Calculated properties

* rhombohedral Mg3Zr2 [R-3m, rhombohedral]: r²SCAN C11 117 GPa, C12 40.1 GPa, C13 18.1 GPa, C33 139 GPa, C44 22.7 GPa, C14 -17.9 GPa
* monoclinic K3LuH2F4 [C2/m, monoclinic], in the unit cell of K3ScH2F4: HSE06+BSE (remark: doubtful) E_B of the lowest-lying direct exciton 2.191 eV, lowest dipole-allowed exciton energy 3.527 eV, n_BSE(589 nm) 1.677
* monoclinic C9H13NO2S [P2_1, monoclinic]: r²SCAN+rVV10 shifted to the HSE06 gap static index of refraction (electronic only) 1.72, high-frequency dielectric constant ε_∞ 2.95, refractive index at 589 nm 1.75, double refraction at long wavelengths 0.223, birefringence Δn at 589 nm 0.252, V_d 29
* ScTiMo2C3 [Cm]: r²SCAN perceptual lightness L* 76, colour parameter a* -2, yellowness (b*) 4, CIELAB chroma C* 5
* cubic Zn3BeTe4 [P-43m, cubic], point defect Al_Be: HSE ε(-1/+1) − E_v 2.31 eV, E_c − ε(-1/+1) 0.47 eV
* orthorhombic Y2Zn2TaN5 [Cmc2_1, orthorhombic]: r²SCAN ρ_calc 6.58 g/cc, formation energy ΔE_cp relative to the most competing phases 192 meV/atom, E_coh 5.31 eV/atom
* orthorhombic AgGaAl14 [Amm2, orthorhombic]: r²SCAN bare intraband plasma frequency ħω_p 8.02 eV, minimum unscreened plasma energy over polarizations 7.79 eV, energy of the lowest-lying plasmon 15.54 eV, localized surface plasmon resonance quality factor −ε_1/ε_2 at 633 nm 2.2, total solar absorptance of an opaque surface 10 %, T_vis of a 10 nm film 8 %
* (1 1 1) orthorhombic YCo4B2C surface [Cmmm, orthorhombic]: r²SCAN work function Φ 3.74 eV
* orthorhombic Ba5Cd2Sb5F [Cmcm, orthorhombic]: r²SCAN+rVV10 bulk-to-shear modulus ratio 1.59, longitudinal speed of sound 3.47 km/s, transverse sound velocity 2.03 km/s, average sound speed v_avg 2.25 km/s, Debye temperature (Θ_D) 207 K, amorphous limit of the lattice thermal conductivity 0.40 W/(m K)
* cubic magnesium hexafluorostannate [Fm-3m, cubic]: GGA-PBEsol lowest zone-center optical phonon frequency (negative if imaginary) -43.18 cm⁻¹, mean electronic dielectric constant ε_∞ 1.970, long-wavelength index of refraction (isotropic average) 1.403, birefringence (n_e − n_o) 0.000
* monoclinic C13H8N2OTe [C2, monoclinic]: r²SCAN+rVV10 convex hull distance ΔE_hull 287 meV/atom, E_coh 5.31 eV/atom, ρ_calc 2.02 g/cc, E_form (SOC) 0.041 eV/atom
* triclinic TiNb4Te2S6 [P-1, triclinic]: r²SCAN calculated bandgap energy 0.00 eV